Task: estimate the r2SCAN+rVV10 result for CsSc$_{2}$AsS$_{2}$ [P$\bar{3}$m1].
Answer: mean atomic volume 23.8 Å³ per atom

Q: What does DFT (r2SCAN) give for LiPd2H [P-3m1] (wavelength: 633, thickness: 10)?
A: The lowest plasma energy ħω_p over all polarisations is 4.52 eV, the optical reflectance for 633 nm light is 53 %, the −ε′/ε″ (633 nm) is 0.34, the L* is 76, the a* (CIE 1976 L*a*b*) is 3 and the b* (yellowness/blueness) is 1.

Task: estimate the r2SCAN+U result for Na$_{2}$CoGaO$_{4}$ [R$\bar{3}$m].
Answer: ρ 5.09 g cm⁻³ and energy above the convex hull of competing phases 14 meV/atom

Task: estimate the vdW-DF-cx result for Zr$_{2}$NTe$_{2}$ [P$\bar{3}$m1].
Answer: ρ 7.21 g cm⁻³, energy above the convex hull of competing phases 117 meV/atom and density of states at the Fermi energy 0.43 per eV per atom